Simulation summary

r2SCAN+rVV10 predicts that MnTe₂S₆ (space group C2/m) has an isochoric heat capacity (50 K) of 54.9 J/(mol K), an isochoric heat capacity (100 K) of 125.1 J/(mol K), an isochoric heat capacity (200 K) of 187.2 J/(mol K), an isochoric heat capacity (298 K) of 206.1 J/(mol K), an isochoric heat capacity (600 K) of 219.6 J/(mol K) and an isochoric heat capacity (1000 K) of 223.2 J/(mol K).
r2SCAN+U gives Cu2FeF6 (space group P21/c) an isochoric heat capacity (50 K) of 37.8 J/(mol K), an isochoric heat capacity (100 K) of 97.2 J/(mol K), an isochoric heat capacity (200 K) of 167.4 J/(mol K), an isochoric heat capacity (298 K) of 194.4 J/(mol K), an isochoric heat capacity (600 K) of 216.0 J/(mol K) and an isochoric heat capacity (1000 K) of 221.4 J/(mol K).